Simulation summary

1. tetragonal Sn2Sr3O7 (space group I4/mmm, tetragonal), free carriers (electrons): HSE06 + SOC highest power factor over relaxation time (300 K) 2.5 ×10¹⁰ W/(m K² s), highest power factor over relaxation time (600 K) 6.8 ×10¹⁰ W/(m K² s), highest power factor over relaxation time (900 K) 12 ×10¹⁰ W/(m K² s)